Computed values

r²SCAN+rVV10 with HSE06 band edges gives Mg on the Ga site in Ga5As3Se3 (No. 25) (2g (0, 0.34, 0.01)) (remark: further charges may be stable) a zero phonon line (electron capture at charge 0) of 0.93 eV, a relaxation energy (electron capture at charge 0) of 0.34 eV, a mean phonon energy (electron capture at charge 0) of 23 meV, a lower bound on the Huang Rhys factor (electron capture at charge 0) of 15.3, a classical barrier to nonradiative capture (electron capture at charge 0) of 0.25 eV and an emission peak if radiative (electron capture at charge 0) of 0.58 eV.
r²SCAN with HSE06 band edges gives Al on the Zn site in BaZn(CO3)F2 (No. 176) a zero phonon line (hole capture at charge 0) of 6.06 eV, a relaxation energy (hole capture at charge 0) of 2.58 eV, a mean phonon energy (hole capture at charge 0) of 95 meV, a lower bound on the Huang Rhys factor (hole capture at charge 0) of 27.2, a classical barrier to nonradiative capture (hole capture at charge 0) of 1.17 eV and an emission peak if radiative (hole capture at charge 0) of 3.48 eV.
r²SCAN with HSE06 band edges predicts that Si on the vanadium site in Sr2BiV3O11 (No. 2) (2i position, fractional coordinates 0.37, 0.58, 0.24) (remark: further charges may be stable) has a zero phonon line (electron capture at charge 0) of 2.79 eV, a relaxation energy (electron capture at charge 0) of 1.25 eV, a mean phonon energy (electron capture at charge 0) of 63 meV, a classical barrier to nonradiative capture (electron capture at charge 0) of 0.47 eV, an emission peak if radiative (electron capture at charge 0) of 1.54 eV and an emission width at 300 K (electron capture at charge 0) of 0.72 eV.
r²SCAN with HSE06 band edges gives a native Be interstitial in ZnBe2S3 (No. 43) a zero phonon line (hole capture at charge +1) of 3.23 eV, a relaxation energy (hole capture at charge +1) of 1.16 eV, a mean phonon energy (hole capture at charge +1) of 35 meV, a lower bound on the Huang Rhys factor (hole capture at charge +1) of 33.3, a classical barrier to nonradiative capture (hole capture at charge +1) of 0.93 eV and an emission peak if radiative (hole capture at charge +1) of 2.08 eV.
r²SCAN with HSE06 band edges predicts that Eu on the Ba site in Ba3NF3 (No. 11) (crystallographic site 2e, x/a = 0.08, y/b = 0.25, z/c = 0.37) has a zero phonon line (hole capture at charge 0) of 1.34 eV and a classical barrier to nonradiative capture (hole capture at charge 0) of 0.22 eV.
r²SCAN with HSE06 band edges gives S on the O site in α-ZnP2O6 (Wyck. 8f, x/a = 0.12, y/b = 0.07, z/c = 0.66) (remark: further charges may be stable) a zero phonon line (electron capture at charge +1) of 5.40 eV, a relaxation energy (electron capture at charge +1) of 1.22 eV, a mean phonon energy (electron capture at charge +1) of 72 meV, a lower bound on the Huang Rhys factor (electron capture at charge +1) of 16.9, a classical barrier to nonradiative capture (electron capture at charge +1) of 3.58 eV and an emission peak if radiative (electron capture at charge +1) of 4.18 eV.
HSE06 hybrid DFT predicts that Cu on the Y site in YAG (Y3Al5O12) has a zero phonon line (hole capture at charge -2) of 3.99 eV, a relaxation energy (hole capture at charge -2) of 1.38 eV, a mean phonon energy (hole capture at charge -2) of 59 meV, a lower bound on the Huang Rhys factor (hole capture at charge -2) of 23.4, a classical barrier to nonradiative capture (hole capture at charge -2) of 1.24 eV and an emission peak if radiative (hole capture at charge -2) of 2.61 eV.
r²SCAN with HSE06 band edges gives B on Al's site in Cu2AlBSe4 (I-4) a zero phonon line (hole capture at charge -2) of 2.12 eV, a relaxation energy (hole capture at charge -2) of 0.22 eV, a mean phonon energy (hole capture at charge -2) of 36 meV, a lower bound on the Huang Rhys factor (hole capture at charge -2) of 6.0, a classical barrier to nonradiative capture (hole capture at charge -2) of 4.18 eV and an emission peak if radiative (hole capture at charge -2) of 1.90 eV.